AgAuF4 (Fddd)
functional: r2SCAN
bulk modulus B_0: 38 GPa

rhombohedral B₂CaPd₆PtSr₂ (R-3m)
functional: r2SCAN
bulk modulus B_0: 110 GPa